Calculated properties

| Crystal | Space group | System | Functional | Remark | Result |
|---|---|---|---|---|---|
| SnP4O12 | C2/c | - | r2SCAN | - | electron DOS mass m_de 0.70 m_e; effective density of states at the conduction band edge at 300 K 1.5e+19 per cm³; energy separation between the two lowest conduction bands 1.33 eV; hole eff. mass 11 m_e; m*_DOS,h 12 m_e; effective density of states in the valence band at 300 K 1e+21 per cm³ |
| strontium metavanadate (SrV2O6) | C2/m | (110)-oriented surface, 10.0 Å film | SCAN+rVV10 | doubtful: the cells may differ in a second way, such as a distortion that only some of them made, so their differences needn't come from the stated change | surface ionization energy 6.7 eV |
| Ba4PtGa3 | Pmm2 | - | r2SCAN | - | phonon energy ħω below which 50% of the resistivity ρ(77 K) arises 5.7 meV |
| Pt6PdRu | P4/mmm | - | r2SCAN | - | highest spin moment in any atom-centred sphere 1.76 Bohr magnetons |